With r2SCAN, we obtain for Pd3Au [I4/mmm, No. 139] a Curie temperature TC of 144 K, a mean-field critical temperature of 180 K, a Curie–Weiss temperature of 180 K and a magnon bandwidth of 392 meV. With HSE06, we obtain for nitrogen at the tellurium position in AuAlTe2 [P42/m, No. 84] (remark: further charges may be stable) a (+1/−1) transition level above the valence band of 0.71 eV and a (+1/−1) transition level below the conduction band of 1.71 eV. Calculations on KLuO2 [R-3m, No. 166] with an estimate of Ce³⁺'s light (r2SCAN+U ΔSCF and a learned potential's force constants) yield an estimated Stokes shift for trivalent cerium of 0.25 eV and an estimated PL linewidth of each Ce(III) doublet component at T = 300 K of 213 meV. Calculations on spinel Y2MgS4 [Fd-3m, No. 227] (at 600 K) with r2SCAN yield a Λ_median of heat-carrying phonons of 43 nm, a v_median of heat-carrying phonons of 2.7 km s⁻¹ and a median relaxation time of heat-carrying phonons of 16 ps. Calculations on Cd5S3Se2 [I-4m2, No. 119] (-1% uniaxial strain along [001]) with HSE06 yield a lowest optical-branch frequency at the BZ center (negative for an imaginary mode) of 39.04 1/cm. Calculations on CaBi2Se4 [R-3m, No. 166] with r2SCAN+rVV10 yield a percent a-axis strain at 1% volumetric strain of 0.18 and a percentage change in lattice constant c for a volume change of 1% of 0.64. Calculations on CoPd12Zn3 [P4/mmm, No. 123] with r2SCAN with spin–orbit coupling yield an orbital moment of Co for c-axis magnetisation of 0.080 Bohr magnetons and a local orbital moment on Co for spin quantisation along the a axis of 0.081 Bohr magnetons. Calculations on ScHfTe4 [P2/m] with r2SCAN+rVV10 yield a plasma energy ħω_p of 3.29 eV, an rms band velocity at the Fermi level of 6.08 ×10⁵ m/s, a ρ0λ product of 29.3 ×10⁻¹⁶ Ω m², a lowest plasma frequency ωp of 2.58 eV, a largest principal value of ωp of 3.59 eV and a ρλ along the most favorable axis of 24.8 ×10⁻¹⁶ Ω m². Calculations on ZrTiSe2Te2 [P3m1, No. 156] (+0.5% uniaxial strain along [11-20]) with rVV10 yield a lowest optical-branch frequency at the BZ center (negative for an imaginary mode) of 23.96 1/cm. With SevenNet-l3i5 (machine-learned potential), we obtain for LiScPtSi [F-43m, No. 216] (+1% biaxial strain in the (001) plane) a strain energy of 0.072 meV atom⁻¹ and a direction-averaged in-plane stress σip (positive for tension) of 0.132 GPa. With r2SCAN, we obtain for GaSnIrS2 [Cm] a maximum longitudinal piezoelectric stress coefficient of 0.55 C/m², a highest longitudinal piezoelectric charge constant d of 2.6 pC/N, a largest shear piezoelectric strain coefficient of 6.6 pC/N, an abs(dh) of 3.7 pC/N, a max. longitudinal piezo voltage constant g of 17.2 mV m/N and a max. thickness-mode k² of 1.0 %. Calculations on MgAs2 [I4122, No. 98] with HSE06 yield a calculated minimum direct energy gap of 1.516 eV. With r2SCAN+rVV10, we obtain for AlCl4 [C2/m, No. 12] a main component Vzz of the EFG tensor at Al of 0.045 ×10²¹ V/m², a quadrupole asymmetry parameter for aluminum of 0.46, an unsigned quadrupole coupling constant (QCC) of Al of 0.158 MHz and a highest nuclear quadrupole resonance frequency of aluminum of 0.046 MHz. With r2SCAN, we obtain for In4Al2N3P3 [C222, No. 21] (on the lattice of Ga4Al2N3P3) an average nearest-neighbour interatomic distance of 2.052 Å and a mean distance between the indium site and the 4 closest atoms of 2.225 Å. Calculations on MnMoAs2 [Pmn21, No. 31] (spins 90° spiral) with PBEsol yield a largest on-site spin moment of 2.324 Bohr magnetons, a ΔE vs. the calculation with initially parallel spins of 171.5 meV per Mn atom and a density of electronic states g(E) within roughly 0.4 eV on either side of the Fermi level of 0.759 states/eV per atom. Calculations on the 237Np Mössbauer spectrum of Na3NpGe2Te6 [C2/m] with r2SCAN+rVV10 yield an isomer shift (IS) at the Np site relative to NpAl2 of 1 mm/s.